| Compound | Space group | Theory | Result |
|---|---|---|---|
| NaCl-type NTh | - | SCAN | cell volume V (Z = 4) 137.4 Å³ |
| Cl6ScY | R3, rhombohedral | PBE+D3(BJ) | cell volume V (hexagonal axes) 655.4 Å³; number of formula units Z 3 |
| Ag7Al8LiO32Zn16 | I-42m, tetragonal | r2SCANh | cell volume V 1523 Å³; number of formula units Z 2 |
| O2Pr2Sb | I4/mmm, tetragonal | DFT (r2SCAN) | cell volume V (Z = 2) 224.2 Å³ |
| AlBaGaS4 | P4/nbm, tetragonal | hybrid DFT (HSE06) | cell volume V 363.8 Å³; number of formula units Z 2 |
| NiAs-type BiNi | P63/mmc, hexagonal | DFT-PBEsol | cell volume V (Z = 2) 75.45 Å³; volume per atom 18.86 Å³ |
| Y2C | Cmcm | DFT-PBEsol | cell volume V (Z = 4) 273.3 Å³ |
| Cr2O10TiV2 | P-1, triclinic | r2SCAN+U | cell volume V (30 atoms) 350.4 Å³; volume per atom 11.68 Å³ |
| K2NiF4-type Ca2O4Si | I4/mmm, tetragonal | DFT-PBEsol | cell volume V (Z = 2) 147.2 Å³ |
| Zn3Al4 | P6/mmm | DFT (r2SCAN) | cell volume V 109.5 Å³; number of formula units Z 1 |
| olivine-type Mg2Se4Sn | - | r2SCANh | cell volume V (28 atoms) 706.2 Å³ |
| Ag2S2SeTeY2 | P1, triclinic | DFT (r2SCAN) | cell volume V 195.4 Å³; number of atoms in the cell 8 |